First-principles data

When monoclinic Cu1 Mg2 Nb2 O8 (space group C2/c, no. 15) is calculated with r2SCAN meta-GGA (remark: elastically unstable), the elastic constant (C46) is 72.6 GPa.